At the DFT (PBE) level, Th5Ge2S3 [I4/mmm] shows a unit-cell volume of 508.0 Å³ and a number of atoms in the cell of 20.

According to DFT (r2SCAN), Ru3AuAl4 [Pmmm] has a unit-cell volume of 109.9 Å³, a number of atoms in the cell of 8 and a volume per atom of 13.74 Å³.

According to DFT (r2SCAN), Hf2Ir4InSn [P4/mmm] has a unit-cell volume of 136.5 Å³ and a number of atoms in the cell of 8.

According to hybrid DFT (HSE06), SrGa6 [P4/mmm] has a unit-cell volume (Z = 1) of 148.3 Å³.